Calculated properties

Ag, Zr in dilute solid solution by DFT-r2SCAN (remark: it replaces Ag) → enthalpy of dissolution of the solute from its elemental form 0.43 eV, heat of solution ΔH$_{sol}$ at the solubility limit 0.67 eV, volume change ΔV 4.9 Å³ per solute atom, binding energy E$_b$ of the most strongly bound adjacent solute–vacancy pair -0.10 eV
InAlSb2 [P3m1] by GW (G₀W₀@PBEsol) → computed bandgap 0.92 eV
triclinic C$_{11}$H$_{10}$O$_2$ [P$\bar{1}$] by r2SCAN+rVV10 → average Bader charge of C 0.17 e, average Bader charge of H 0.06 e, average Bader charge of O -1.21 e
tetragonal HfZnN$_2$ [I4$_1$/amd] by RPA@r2SCAN → enthalpy of formation -1.07 eV atom⁻¹
tetragonal SnHf$_4$Ge [P4/mcc], Sn-119 Mossbauer data by DFT-r2SCAN → isomeric shift of Sn referred to CaSnO$_3$ or SnO$_2$ 1.67 mm/s, tin quadrupole splitting Δ -1.38 mm/s, tin electric field gradient (V$_{zz}$) 16.7 ×10²¹ V/m², quadrupole asymmetry parameter for tin 0.00
AlB2N2P [I-4m2] by PET-OMat-S (machine-learned potential) → K$_0$ 202 GPa
tetragonal Mn$_3$CoN$_4$ [I$\bar{4}$2m] by DFT-HSE06 → computed single-spin-channel band gap 2.88 eV
tetragonal Ru$_2$ZrHfAs$_2$ [P$\bar{4}$m2] by PET-OMAD-S (machine-learned potential) → lowest ω$_{opt}$(Γ) (< 0 if imaginary) 73.83 cm^-1
monoclinic Mg$_2$Si$_2$As$_3$P [C2] by DFT-r2SCAN → slope of the CB edge energy vs. temperature at T = 300 K in a fixed cell -0.12 meV/K, zero-point renormalization of the conduction band minimum at fixed lattice parameters -32 meV, fixed-lattice ΔE$_{CBM}$(300 K) -55 meV
tetragonal Pd$_4$ZrHf$_2$Sb$_4$ [I$\bar{4}$2m], n-type conduction by r2SCAN + SOC (remark: The undoped crystal's own electrons and holes change the coefficient by 10 μV/K or more up to 10¹⁹ per cm³ at 900 K, and the second set's often at heavier doping and lower temperature too. Those values hang on the gap, and on giving electrons and holes the same relaxation time. HSE06 gives these bands a gap of 0.93 eV) → largest ratio of power factor to scattering time at 300 K with a thermopower of at least 100 μV/K in magnitude 18 ×10¹⁰ W/(m K² s)
triclinic C$_6$H$_8$FeN$_4$O$_3$ [P$\bar{1}$] by DFT-HSE06 → computed E$_g$^dir 3.20 eV, computed band gap with SOC 3.17 eV
trigonal SnHgSe [P3m1] by r2SCAN+rVV10 → Hg root mean square displacement (1D RMSD) at 0 K 0.044 Å, Sn root mean square displacement (1D RMSD) at 0 K 0.046 Å, Se root mean square displacement (1D RMSD) at 0 K 0.051 Å
hexagonal Zn$_3$PdY$_3$Si$_2$ [P$\bar{6}$2m] by DFT-r2SCAN → superconducting gap parameter Δ 0.071 meV, λ$_L$ 83 nm, coherence length ξ 730 nm, electronic specific heat coefficient γ including electron-phonon enhancement 15 mJ/(K² mol of formula units), total DOS at the Fermi level (both spins) 0.48 per eV per atom, plasma energy ħω_p 2.9 eV
tetragonal NiCrCaP$_2$ [I$\bar{4}$m2] by DFT-r2SCAN → Cr quadrupolar coupling constant C$_Q$ (absolute value) 2.72 MHz, maximum chromium nuclear quadrupole resonance (NQR) frequency 1.36 MHz, nickel electric field gradient (V$_{zz}$) 0.36 ×10²¹ V/m², quadrupole asymmetry parameter for nickel 0.00, Ni quadrupolar coupling constant C$_Q$ (absolute value) 1.41 MHz, maximum nickel nuclear quadrupole resonance (NQR) frequency 0.707 MHz
tetragonal AuPd$_{14}$Nb [P4/mmm] by DFT-r2SCAN → electron occupation of the 4d subshell per niobium atom 3.8, occupied Nb 4d band center relative to the Fermi level -3.37 eV, electron occupation of the 4d subshell per palladium atom 9.3, occupied Pd 4d band center relative to the Fermi level -2.57 eV, electron occupation of the 5d subshell per gold atom 9.7, occupied Au 5d band center relative to the Fermi level -4.24 eV
orthorhombic HgBaS$_2$ [Pmc2$_1$], after r2SCAN+rVV10 structural relaxation by r2SCAN with spin-orbit coupling → computed bandgap 1.45 eV
monoclinic NbTa$_5$C$_4$ [C2/m], S in dilute solid solution by DFT-r2SCAN → ΔH$_{sol}$(S on C site) 0.84 eV, ΔH$_{sol}$(S on C site) at saturation 2.67 eV, change in supercell volume on replacing one carbon atom with sulfur 9.6 Å³
cubic YB$_3$H$_{12}$ [Fm$\bar{3}$c] by DFT-r2SCAN → energy above hull (E$_{hull}$) 0.0 meV/atom, atomisation energy per atom 3.51 eV atom⁻¹, density 1.33 g/cm³
monoclinic C$_{10}$H$_{10}$CdCl$_2$N$_2$ [P2$_1$/c] by r2SCAN+rVV10 → K$_0$ 15 GPa
monoclinic RbSeO$_2$F [P2$_1$/m] by HSE03 → computed bandgap 4.91 eV
tetragonal Zn$_2$CdS$_3$ [I$\bar{4}$m2], +1.5% equibiaxial strain in (001) by GW (G₀W₀@PBE) → computed smallest valence-to-conduction band gap at the same k-point 2.615 eV
P63/mmc Pt2B(10-10) on P4/nmm AgLaOS(001) by r2SCAN+rVV10 → shortest nearest-neighbor distance across the interface 2.20 Å, interfacial dipole energy 0.285 eV
cubic Co$_6$Y$_{12}$Te [Im$\bar{3}$] by DFT-r2SCAN → electron occupation of the 4d subshell per yttrium atom 2.1, occupied Y 4d band center relative to the Fermi level -1.55 eV, electron occupation of the 3d subshell per cobalt atom 7.9, occupied Co 3d band center relative to the Fermi level -1.82 eV, electron occupation of the 5s subshell per tellurium atom 1.7, occupied Te 5s band center relative to the Fermi level -12.55 eV
NiAs-type CoAs by DFT-r2SCAN → cobalt electric field gradient (V$_{zz}$) -0.09 ×10²¹ V/m², quadrupole asymmetry parameter for cobalt 0.09, Co quadrupolar coupling constant C$_Q$ (absolute value) 0.921 MHz, maximum cobalt nuclear quadrupole resonance (NQR) frequency 0.197 MHz, arsenic electric field gradient (V$_{zz}$) 6.24 ×10²¹ V/m², quadrupole asymmetry parameter for arsenic 0.01